First-principles data

[r2SCAN+rVV10 with HSE06 band edges] thorium diselenide (100)/CdZnTe2 (001) [zincblende (100)] heterointerface: valence offset (film less substrate) = -1.20 eV, conduction offset (film less substrate) = -1.68 eV
[r2SCAN+rVV10 with HSE06 band edges] InGaP2 (112) [zincblende (110)]/germanium (110) heterointerface, fit 2 (remark: not checked against measurements): valence offset (film less substrate) = -0.94 eV, conduction offset (film less substrate) = 0.17 eV
[r2SCAN+rVV10 with HSE06 band edges] ScAuSn (100)/NaTlO2 (10-14) heterointerface: valence offset (film less substrate) = 2.11 eV, conduction offset (film less substrate) = 0.443 eV
[r2SCAN+rVV10 with HSE06 band edges] P-3m1 SnS2(0001) on Pmc21 AlInN2(010) [wurtzite (10-10)]: valence offset (film less substrate) = -0.98 eV, conduction offset (film less substrate) = -1.21 eV
[r2SCAN+rVV10 with HSE06 band edges] sodium bromide (100)/indium arsenide (110) heterointerface: valence offset (film less substrate) = -2.45 eV, conduction offset (film less substrate) = 2.60 eV
[r2SCAN+rVV10 with HSE06 band edges] RuAl2 (101)/AlGaN2 (100) [wurtzite (11-20)] heterointerface: valence offset (film less substrate) = 2.35 eV, conduction offset (film less substrate) = -1.44 eV
[r2SCAN+rVV10 with HSE06 band edges] P63mc GaN(11-20) on F-43m GaP(110), fit 2: valence offset (film less substrate) = -1.19 eV, conduction offset (film less substrate) = -0.207 eV
[r2SCAN+rVV10 with HSE06 band edges] magnesium fluoride (101)/ditellurium pentoxide (001) heterointerface: valence offset (film less substrate) = -2.33 eV, conduction offset (film less substrate) = 3.97 eV
[r2SCAN+rVV10 with HSE06 band edges] zinc indium selenide (100)/indium phosphide (100) heterointerface: valence offset (film less substrate) = -0.281 eV, conduction offset (film less substrate) = 0.153 eV
[r2SCAN+rVV10 with HSE06 band edges] Pb2OClF (010)/InGaAs2 (001) [zincblende (100)] heterointerface: valence offset (film less substrate) = -2.64 eV, conduction offset (film less substrate) = 0.14 eV
[r2SCAN+rVV10 with HSE06 band edges] InGaAs2 (100) [zincblende (110)]/cadmium tin phosphide (110) heterointerface (remark: not checked against measurements): valence offset (film less substrate) = 0.46 eV, conduction offset (film less substrate) = -0.18 eV
[r2SCAN+rVV10 with HSE06 band edges] lithium orthotantalate (001)/barium zirconate (100) heterointerface: valence offset (film less substrate) = -0.527 eV, conduction offset (film less substrate) = 0.951 eV
[r2SCAN+rVV10 with HSE06 band edges] Pm-3m LaAlO3(110) on F-43m ZnTe(110): valence offset (film less substrate) = -2.72 eV, conduction offset (film less substrate) = 0.118 eV
[r2SCAN+rVV10 with HSE06 band edges] lithium phosphide (10-10)/germanium monosulfide (100) heterointerface, fit 2: valence offset (film less substrate) = -0.0285 eV, conduction offset (film less substrate) = -0.432 eV
[r2SCAN+rVV10 with HSE06 band edges] P21/c ZrO2(110) on P-1 HfZrO4(110) [baddeleyite (110)]: valence offset (film less substrate) = -0.00845 eV, conduction offset (film less substrate) = -0.175 eV
[r2SCAN+rVV10 with HSE06 band edges] F-43m GaN(111)A on P63mc ZnO(0001)B: valence offset (film less substrate) = 0.364 eV, conduction offset (film less substrate) = 0.846 eV; vs experiment: the interface of GaN with ZnO: valence band offset 0.8 eV (GaN's edge is the higher, (0001) face, after Ar+ sputtering, metallic Ga clusters present); the interface of ZnO with GaN: conduction band offset 0.6 eV (in size, (0001) face, sputtered polycrystalline ZnO on GaN(0001), type II, higher oxygen, photoemission)